DFT results

| Formula | Symmetry | Functional | Remark | Result |
|---|---|---|---|---|
| KGa2Ge2 | I4/mmm, No. 139 | r2SCAN+rVV10 | - | unit cell volume (Z = 2) 217.7 Å³ |
| AuAg2Cd | Fm-3m, No. 225 | RPBE | - | unit cell volume (16 atoms) 309.6 Å³ |
| NiCoCrNbO6 | R-3, No. 148 | r2SCAN+rVV10 | - | unit cell volume (hexagonal axes, 60 atoms) 614.4 Å³ |
| Pd3B2 | R-3c | PET-OMAD-S (machine-learned potential) | - | unit cell volume (hexagonal axes, 30 atoms) 348.6 Å³ |
| Li2SnO3 | Cmmm | DFT-r2SCAN | - | unit cell volume (Z = 2) 124.2 Å³; volume per atom 10.35 Å³ |
| LaIr2Ge2 | P4/nmm | DFT-r2SCAN | - | unit cell volume (10 atoms) 187.0 Å³ |
| Rb2TiF5 | Immm, No. 71 | DFT-r2SCAN | - | unit cell volume 299.3 Å³; number of formula units Z 2 |
| 2H-MoSe2 | P63/mmc | BEEF-vdW | - | unit cell volume (6 atoms) 135.0 Å³ |
| Ge2Te3 | P-3 | DFT-r2SCAN | - | unit cell volume (40 atoms) 1611 Å³; volume per atom 40.27 Å³ |
| FeC2N2S2 | C2/m, No. 12 | BEEF-vdW | not the ground state | unit cell volume 254.0 Å³; number of atoms in the cell 14 |
| TiMn2Co5 | I4/mmm, No. 139 | DFT-r2SCAN | - | unit cell volume (Z = 2) 191.8 Å³ |
| 4H-barium manganite | - | r2SCAN+U | - | unit cell volume 254.8 Å³; number of formula units Z 4 |